First-principles data

When KICl [I4/mmm, no. 139] is calculated with r2SCAN+rVV10, the maximum zone-center phonon frequency (no LO–TO splitting) is 205 cm-1, the Raman shift of the strongest line from 150 to 450 cm⁻¹ is 165 cm-1, the Raman scattering efficiency of the strongest peak in the 150–450 cm⁻¹ range is 2251.7 10⁻⁹ per cm and steradian, the differential Raman cross-section per unit volume summed over all non-LO lines between 150 and 450 cm⁻¹ is 2567.1 10⁻⁹ per cm and steradian and the contribution of the strongest Raman mode between 150 and 450 cm⁻¹ to the total peak area above 50 cm⁻¹ (without longitudinal optical modes) is 62 %.